Simulation summary

| Crystal | Space group | Case | Method | Maximum first-shell bond length around indium [Å] | Mean transverse strain ε$_{trans}$ [%] |
|---|---|---|---|---|---|
| F$_8$InPd$_2$ | C2/m, No. 12 | uniaxial strain ∥ [010]: +0.5% | r²SCAN | 2.090 | -0.178 |